| compound | symmetry | theory | remark | result |
|---|---|---|---|---|
| RbCuBr2F | P21/m | r2SCAN+rVV10 | - | cell volume (10 atoms) 244.9 Å³ |
| K3AlP2 | Ibam | PET-MAD-S 1.6 (machine-learned potential) | - | cell volume 694.5 Å³; number of formula units Z 4 |
| RuTeSe | P213 | r2SCAN+rVV10 | - | unit-cell volume 237.4 Å³; number of formula units Z 4 |
| Pb4HgSTe4 | I4mm | PET-OMat-S (machine-learned potential) | - | unit cell volume (20 atoms) 662.7 Å³ |
| WFe3 | Fm-3m | DFT (r2SCAN) | - | cell volume (Z = 4) 200.6 Å³; volume per atom 12.54 Å³ |
| ordered PbS0.75Se0.25 | C2/m | DFT (r2SCAN) | - | cell volume 437.4 Å³; number of atoms in the cell 16 |
| boron sulfide-I | - | vdW-DF3-opt2 | - | unit cell volume (40 atoms) 766.0 Å³; volume per atom 19.15 Å³ |
| zinc-blende GaAs | F-43m | DFT (PBE) | - | cell volume 189.7 Å³; number of atoms in the cell 8; volume per atom 23.71 Å³ |
| V6W6Fe | R-3m | DFT (PBE) | - | volume of the unit cell (hexagonal axes) 564.7 Å³; number of formula units Z 3; volume per atom 14.48 Å³ |
| manganese(II) bromide (MnBr2) | C2/m | rVV10 | - | unit cell volume (6 atoms) 160.1 Å³ |
| Mn2Fe3Ni2 | I4mm | MEAM (force field) | - | cell volume V 164.3 Å³; number of atoms in the cell 14 |
| Sc4PdPt2Ga | R-3m | r2SCAN+SOC | - | volume of the unit cell (hexagonal axes, 24 atoms) 430.9 Å³ |
| Ca2ZrSnO6 | Pmm2 | rigid-ion Morse (force field) | - | cell volume (Z = 1) 136.5 Å³ |
| CsKSb2O4 | C2 | OFR2 | doubtful: it relaxed to a cell whose proportions differ from the given one's by over 8% | conventional cell volume (16 atoms) 346.1 Å³ |
| ScYO3 | P3m1 | SevenNet-l3i5 (machine-learned potential) | - | unit-cell volume 63.39 Å³; number of formula units Z 1; volume per atom 12.68 Å³ |
| tetragonal calcium titanate perovskite | - | PET-OMAD-S (machine-learned potential) | - | unit cell volume 220.8 Å³; number of atoms in the cell 20; volume per atom 11.04 Å³ |
| Ca2CdI6 | P-31m | r2SCAN+D4 | - | unit cell volume 357.8 Å³; number of formula units Z 1 |
| zinc-blende GaSb | F-43m | PET-OMat-S+D3(BJ) (machine-learned potential) | - | unit cell volume 230.3 Å³; number of atoms in the cell 8 |
| Sc5P4Se | I4/m | DFT (r2SCAN) | - | unit-cell volume (Z = 2) 381.4 Å³; volume per atom 19.07 Å³ |
| trivanadium tetrasulfide (V3S4) | C2/m | DFT (r2SCAN) | - | unit cell volume (14 atoms) 232.5 Å³; volume per atom 16.61 Å³ |
| aluminum nitride (AlN) | P63/mmc | DFT (LDA) | - | unit cell volume 59.01 Å³; number of atoms in the cell 4 |
| VN2S6 | R3 | rVV10 | - | cell volume V (hexagonal axes, Z = 3) 483.0 Å³ |
| Hf2Ti2Al3 | P6/mmm | DFT (r2SCAN) | - | cell volume 122.7 Å³; number of atoms in the cell 7 |
| chiolite (Na5Al3F14) | - | DFT (LDA) | - | cell volume 476.1 Å³; number of atoms in the cell 44; volume per atom 10.82 Å³ |
| TiBr2I | Ama2 | r2SCAN+D3(BJ) | - | unit cell volume 493.6 Å³; number of atoms in the cell 16 |
| Sc7AlN8 | P4/mmm | PET-OMAD-S (machine-learned potential) | - | unit cell volume 173.4 Å³; number of formula units Z 1; volume per atom 10.84 Å³ |
| RuRh2Co2 | I4/mmm | DFT (PBEsol) | - | cell volume V (Z = 2) 123.3 Å³ |
| Ti3PtN | I4/mcm | DFT (r2SCAN) | - | unit cell volume (Z = 4) 272.2 Å³ |
| Ti2BiO | I4/mmm | DFT (r2SCAN) | - | cell volume 648.3 Å³; number of formula units Z 8 |
| Rh3Au | Cmmm | DFT (r2SCAN) | - | volume of the unit cell 117.4 Å³; number of formula units Z 2 |
| Ti4O5 | I4/m | DFT (r2SCAN) | - | volume of the unit cell (Z = 2) 180.2 Å³ |
| W2IrCo2Si4 | P3m1 | PET-OMat-S (machine-learned potential) | - | cell volume V (9 atoms) 134.0 Å³ |